{"compound": "mercuric chloride", "space_group": "Pnma", "method": "AM05", "remark": "it relaxed far from the starting structure", "unit cell volume (Z = 4) [Å³]": 616.9}
{"compound": "Ca4BiTe2Br", "space_group": "I4/mmm", "method": "r2SCAN+D3(BJ)-ATM+SOC", "unit cell volume (16 atoms) [Å³]": 506.2}
{"compound": "Mg2SnSe4", "space_group": "I-4", "method": "r2SCAN+rVV10", "unit cell volume (Z = 2) [Å³]": 385.1}
{"compound": "Ca3Co2Ge3", "space_group": "Cmcm", "method": "PBE", "unit cell volume (Z = 4) [Å³]": 640.6}
{"compound": "ZrZn3", "space_group": "Pm-3m", "method": "PBEsol", "unit cell volume (Z = 1) [Å³]": 64.35, "volume per atom [Å³]": 16.09}
{"compound": "Gd7Cu16HfO32", "space_group": "P1", "method": "r2SCAN+U", "unit cell volume (Z = 1) [Å³]": 616.6}
{"compound": "Cs2KNbTe4", "space_group": "I-42m", "method": "r2SCAN+rVV10", "unit cell volume (Z = 2) [Å³]": 698.1}
{"compound": "antiperovskite Ba3SnO", "space_group": "Pm-3m", "method": "r2SCAN", "unit cell volume [Å³]": 163.1, "number of formula units Z": 1}
{"compound": "NiIrSi", "space_group": "F-43m", "method": "r2SCAN", "unit cell volume (12 atoms) [Å³]": 161.2, "volume per atom [Å³]": 13.43}
{"compound": "Zn3Si2S7", "space_group": "C2221", "method": "r2SCAN", "unit cell volume [Å³]": 997.4, "number of formula units Z": 4}
{"compound": "LaPtGa3", "space_group": "I4mm", "method": "PET-OMAD-S (machine-learned potential)", "unit cell volume (Z = 2) [Å³]": 195.2}
{"compound": "Al6AsP2Sb3", "space_group": "Cm", "method": "PET-OMat-S (machine-learned potential)", "unit cell volume [Å³]": 618.3, "number of formula units Z": 2}